Simulation summary

LaNiNb2O7Cl (space group P4/mmm, no. 123) | DFT-r2SCAN | volume of the conventional unit cell (Z = 1): 176.2 Å³
KAuSe2 (space group P4/mbm, no. 127) | LAK | cell volume: 229.1 Å³ | number of atoms in the cell: 8
Li8GeO6 (space group P63cm, no. 185) | rigid-ion Morse (force field) | cell volume V (30 atoms): 287.5 Å³
erbium monosulfide (ErS) (space group P63/mmc, no. 194) | PET-OMat-S (machine-learned potential) | unit cell volume: 83.35 Å³ | number of formula units Z: 2 | volume per atom: 20.84 Å³
PbO (space group Fm-3m) | PBE+U | unit-cell volume (8 atoms): 148.1 Å³
ScGe2SbSe5 (space group Cm, no. 8) | optPBE-vdW | conventional cell volume: 469.9 Å³ | number of atoms in the cell: 18 | volume per atom: 26.10 Å³
Rb5NaSe3 (space group P-62m) | DFT-PBE | unit cell volume (Z = 1): 384.1 Å³
Heusler TiNi2Ga | PET-OMAD-S (machine-learned potential) | unit cell volume: 196.3 Å³ | number of formula units Z: 4
LuN (space group Fm-3m) | revPBE | unit-cell volume: 110.0 Å³ | number of atoms in the cell: 8
In3Al2As2Sb3 (space group Imm2, no. 44) | DFT-PBE | unit-cell volume: 621.3 Å³ | number of atoms in the cell: 20 | volume per atom: 31.06 Å³
Sc2CBi (space group R-3m, no. 166) | DFT-r2SCAN | cell volume V (hexagonal axes): 226.4 Å³ | number of formula units Z: 3
TiWO5 (space group Pmn21, no. 31) | CHGNet 0.3.0 (machine-learned potential) | unit cell volume (14 atoms): 189.7 Å³
K3Pm3US8 (space group R-3m, no. 166) | r2SCAN+rVV10 | volume of the unit cell (hexagonal axes, Z = 3): 1290 Å³
InAlSi2 (space group P4/mmm) | DFT-HSE06 (remark: doubtful: it relaxed to a cell whose proportions differ from the given one's by over 8%) | unit cell volume (4 atoms): 75.58 Å³
IrSi2 (space group Fm-3m, no. 225) | DFT-r2SCAN | unit cell volume (12 atoms): 183.0 Å³ | volume per atom: 15.25 Å³
K4LiCuAsSb (space group Cm, no. 8) | PET-OMAD-S (machine-learned potential) | cell volume V: 487.4 Å³ | number of formula units Z: 2